DFT results

Formula & Symmetry & Theory & Result \\
\hline
Zn$_2$InCr$_3$S$_8$ (zinc indium chromium sulfide) & R-3m & r2SCAN, with HSE06's ε∞ & highest zone-centre vibrational frequency including the LO shift 387 cm^-1; largest principal refractive index 2.69 \\
Mg2MnSnO6 & R3 & r2SCAN, with HSE06's ε∞ & highest zone-centre vibrational frequency including the LO shift 724 cm^-1; static birefringence 0.101 \\
SrV$_3$O$_7$ (strontium vanadium oxide) & Pmmn & r2SCAN+U, with HSE06's ε∞ & highest zone-centre vibrational frequency including the LO shift 1067 cm^-1 \\
Ca$_3$VO$_6$ (calcium vanadium oxide) & Cmc2$_1$ & r2SCAN, with HSE06's ε∞ & highest zone-centre vibrational frequency including the LO shift 887 cm^-1 \\